DFT results

PbFCl-type neodymium oxychloride, Nd interstitial (Ndᵢ); DFT-HSE06 (remark: 4f levels left out); (0/−) level relative to the valence band maximum 5.10 eV; (0/−) level's depth below the conduction band minimum 0.96 eV; (−/2−) level relative to the valence band maximum 5.72 eV; (−/2−) level's depth below the conduction band minimum 0.35 eV
NbSeTe, freestanding sheet, two layers, parallel, Se over a hollow; rev-vdW-DF2; average DOS within approximately ±0.2 eV of the Fermi level 0.999 states/eV per atom